Q: What does r2SCANh give for B2 LuIr (space group Pm-3m)?
A: The conventional cell volume is 37.10 Å³ and the number of formula units Z is 1.

Task: estimate the r2SCAN result for rhombohedral Na₅NCl₂ (space group R3̄m, No. 166).
Answer: volume of the unit cell (hexagonal axes, Z = 3) 498.2 Å³

Task: estimate the r2SCAN+rVV10 result for monoclinic In₂Se₅ (space group C2/m, No. 12).
Answer: cell volume 381.4 Å³, number of formula units Z 2 and volume per atom 27.24 Å³

Task: estimate the HSE06 result for tetragonal SnGa₂Te (space group I4̄2d, No. 122).
Answer: volume of the conventional unit cell 481.0 Å³, number of atoms in the cell 16 and volume per atom 30.06 Å³

Q: What does r2SCAN give for trigonal SnAuPdSb (space group P3m1, No. 156)?
A: The unit cell volume is 87.04 Å³ and the number of atoms in the cell is 4.

Q: What does r2SCAN give for orthorhombic HgZnS₂ (space group Pmn2₁, No. 31)?
A: The unit cell volume is 187.7 Å³, the number of formula units Z is 2 and the volume per atom is 23.47 Å³.

Task: estimate the r2SCAN result for cubic Pr₂O₃.
Answer: unit-cell volume 1429 Å³, number of atoms in the cell 80 and volume per atom 17.86 Å³

Task: estimate the r2SCAN+rVV10 result for BaCaZr2O6 (space group Imm2).
Answer: unit-cell volume (20 atoms) 277.4 Å³

Q: What does PET-MAD-S 1.6 (machine-learned potential) give for rhombohedral ordered Ba₀.₅Sr₀.₅F (space group R3̄m, No. 166)?
A: The volume of the unit cell (hexagonal axes) is 340.9 Å³ and the number of atoms in the cell is 12.

Task: estimate the PBE result for YZr2Ni3Al3 (space group Imm2).
Answer: cell volume V (Z = 4) 602.7 Å³ and volume per atom 16.74 Å³

Q: What does r2SCAN+U give for hexagonal Rh₃Al₂FeO₉ (space group P6₃/mmc, No. 194)?
A: The volume of the unit cell (30 atoms) is 306.0 Å³.

Task: estimate the SevenNet-l3i5 (machine-learned potential) result for rhombohedral GaIn₄P₄Sb (space group R3m, No. 160).
Answer: unit-cell volume (hexagonal axes) 814.0 Å³, number of formula units Z 3 and volume per atom 27.13 Å³

Task: estimate the r2SCAN result for monoclinic AlRe₂Si (space group P2₁, No. 4).
Answer: unit cell volume 112.2 Å³ and number of formula units Z 2

Task: estimate the r2SCAN result for BaAgBS3 (space group P-6).
Answer: unit cell volume 162.7 Å³ and number of formula units Z 1

Task: estimate the HSE06+D3(BJ) result for NbOI3 (space group C2/m).
Answer: volume of the conventional unit cell 584.9 Å³ and number of atoms in the cell 20

Task: estimate the r2SCAN result for tetragonal Al₂Os₂LuB (space group P4/mmm, No. 123).
Answer: volume of the conventional unit cell (Z = 1) 93.75 Å³

Task: estimate the MS-B86bl result for rhombohedral Cu₃Te₂ (space group R32, No. 155).
Answer: unit cell volume (hexagonal axes) 289.3 Å³ and number of formula units Z 3

Task: estimate the r2SCAN result for monoclinic MgP₂ (space group P2₁/c, No. 14).
Answer: volume of the unit cell 541.9 Å³ and number of atoms in the cell 24

Task: estimate the HSE06 result for orthorhombic ZnMgSe₂ (space group Pmc2₁, No. 26).
Answer: unit cell volume 197.6 Å³ and number of formula units Z 2

Q: What does PET-OMAD-S (machine-learned potential) give for Cs4Ba3SrBi4 (space group I-42m)?
A: The volume of the unit cell is 1252 Å³ and the number of formula units Z is 2.

Task: estimate the LDA result for CeOSe (space group F-43m).
Answer: unit cell volume (12 atoms) 236.0 Å³

Q: What does LDA give for Na3AsS3 (space group R3c)?
A: The unit-cell volume (hexagonal axes, 42 atoms) is 854.8 Å³.

Q: What does PET-OMAD-S (machine-learned potential) give for monoclinic AlIn₅P₄As₂ (space group Cm, No. 8)?
A: The cell volume (24 atoms) is 608.8 Å³.

Q: What does r2SCAN give for orthorhombic Rh₂Mg₉Ca₃ (space group Immm, No. 71)?
A: The unit cell volume is 661.1 Å³ and the number of atoms in the cell is 28.

Q: What does r2SCAN give for BaMg3Pd2 (space group Cmcm)?
A: The cell volume V is 562.3 Å³, the number of formula units Z is 4 and the volume per atom is 23.43 Å³.

Q: What does r2SCAN give for orthorhombic Ir₅Mo₃ (space group Amm2, No. 38)?
A: The unit cell volume is 232.8 Å³, the number of formula units Z is 2 and the volume per atom is 14.55 Å³.

Q: What does GAM give for monoclinic YLaO₃ (space group P2/m, No. 10)?
A: The volume of the conventional unit cell (10 atoms) is 156.6 Å³ and the volume per atom is 15.66 Å³.

Q: What does r2SCAN give for Mg₃SiO₄F₂ norbergite?
A: The cell volume is 420.4 Å³, the number of formula units Z is 4 and the volume per atom is 10.51 Å³.

Task: estimate the r2SCAN result for tetragonal Th₂CeO₄Se₂ (space group I4mm, No. 107).
Answer: unit cell volume 312.1 Å³ and number of atoms in the cell 18

Q: What does vdW-DF3-opt1 give for hexagonal Sc₂SbBi (space group P6₃/mmc, No. 194)?
A: The volume of the conventional unit cell is 205.1 Å³ and the number of atoms in the cell is 8.

Q: What does PBEsol give for orthorhombic Ni₂Co₃Si₁₀ (space group Immm, No. 71)?
A: The unit cell volume is 378.2 Å³ and the number of atoms in the cell is 30.

Q: What does r2SCAN give for rhombohedral TaLaRa₂O₆ (space group R3̄, No. 148)?
A: The cell volume (hexagonal axes, Z = 3) is 502.8 Å³.